DFT results

TM run on GePtO₄ (I4₁md) finished: volume of the conventional unit cell (Z = 4) = 246.6 Å³, volume per atom = 10.28 Å³
GGA-PBE run on Fe₇Co (Cmmm) finished: volume of the conventional unit cell (Z = 2) = 182.5 Å³
r2SCAN+rVV10 run on PbGaBrCl2 (P21/m) finished: volume of the conventional unit cell = 324.6 Å³, number of formula units Z = 2, volume per atom = 32.46 Å³
MACE-MPA-0 (machine-learned potential) run on ZnSb₂ (Pa3̄) finished: volume of the conventional unit cell = 305.4 Å³, number of formula units Z = 4
r2SCAN+rVV10 run on TiIrCoGe (I-4m2) finished: volume of the conventional unit cell (Z = 2) = 105.5 Å³
GGA-PBE run on Zr₂CN (R3̄m) finished: volume of the conventional unit cell (hexagonal axes, Z = 3) = 151.4 Å³
r2SCAN meta-GGA run on Hf4Ru5Li (P4/mmm) finished: volume of the conventional unit cell (10 atoms) = 160.4 Å³
optB88-vdW run on 1T-SnSe2 (P-3m1) finished: volume of the conventional unit cell (3 atoms) = 80.46 Å³